{"formula": "MgPbMn2Te4", "sg": "R3m", "xc": "HSE06", "remark": "not the ground state", "net moment [μB/formula unit]": 10.0}
{"formula": "Ni5Mn2Sb", "sg": "I4/mmm", "xc": "PBEsol", "net moment [μB/formula unit]": 0.00}
{"formula": "CuFe2O4 (copper(II) ferrite)", "sg": "Fd-3m", "xc": "WC", "magnetic moment [μB/formula unit]": 3.00}
{"formula": "CoPt3", "sg": "I4/mmm", "xc": "PBEsol", "net magnetic moment [μB per formula unit]": 2.66}
{"formula": "ZnFeO2", "sg": "P42/mmc", "xc": "r²SCAN+U", "net magnetic moment per formula unit [μB]": 0.00}
{"formula": "CoO(OH) (cobalt(III) oxyhydroxide)", "sg": "Pnma", "xc": "r²SCAN+U", "net moment [μB per formula unit]": 0.00}
{"formula": "Tl3IrCl6", "sg": "P21/c", "xc": "r²SCAN+rVV10", "total spin moment [μB/formula unit]": 0.00}
{"formula": "CsAlH4 (cesium tetrahydroaluminate)", "sg": "I41/amd", "xc": "r2SCAN", "net magnetic moment [μB per formula unit]": 0.00}
{"formula": "LiReGa2", "sg": "Fm-3m", "xc": "r2SCAN", "magnetic moment per formula unit [μB]": 0.00}
{"formula": "Tc3Pt", "sg": "P63/mmc", "xc": "r2SCAN", "magnetic moment [μB per formula unit]": 0.00}
{"formula": "Sr2YAlO5", "sg": "Imma", "xc": "r2SCAN", "total spin moment [μB per formula unit]": 0.00}
{"formula": "VW2S4", "sg": "C2/m", "xc": "r2SCAN", "remark": "another spin order may be lower", "total magnetic moment per formula unit [μB]": 2.99}
{"formula": "Ag2MnC2O6", "sg": "P21/c", "xc": "PBE+U", "net magnetic moment [μB per formula unit]": 0.00}
{"formula": "Ti2Ag4Ni2B", "sg": "I4/mmm", "xc": "PBEsol", "remark": "another spin order may be lower", "magnetic moment per formula unit [μB]": 3.34}
{"formula": "La3BiO7", "sg": "Cmcm", "xc": "r²SCANh", "net magnetic moment [μB/formula unit]": 0.00}
{"formula": "Ce2Ti7N11", "sg": "C2/m", "xc": "PBE", "net moment [μB/formula unit]": 0.00}